First-principles data

Calculations on Mo6SrSe4S4 (space group P1) with r²SCAN (remark: metallic, and in good metals electrons carry most of the heat) yield a bulk over shear modulus of 2.07, a longitudinal sound speed of 4.16 km/s, a transverse sound speed of 2.26 km/s, a mean sound speed of 2.52 km/s, a Debye temperature of 273 K and a minimum lattice thermal conductivity of 0.64 W/(m K). With r²SCAN, we obtain for Cr3GaN (space group P-4m2) (remark: metallic, and in good metals electrons carry most of the heat) a bulk over shear modulus of 1.89, a longitudinal sound speed of 5.86 km/s, a transverse sound speed of 3.26 km/s, a mean sound speed of 3.64 km/s, a Debye temperature of 466 K and a minimum lattice thermal conductivity of 1.3 W/(m K).